DFT results

## Na5Tb4Si4O16F in I-4
r2SCAN meta-GGA results
electrons per atom (filled shells, F 2p): 5.6
band centre from the valence band top (filled shells, F 2p): -3.27 eV